DFT results

compound  space group  theory  remark  result
Y3Tl on amorphous HfSiO4  -  r2SCAN with HSE06 band edges  a learned potential made the glass; doubtful  φ$_{Bp}$ 5.07 eV
rhombohedral Ga4 Ni1 Rh2 Sr1  #166  DFT (r2SCAN)  -  NN Ni–Ga separation 2.51 Å; NN Rh–Ga separation 2.53 Å; NN Sr–Ga separation 3.21 Å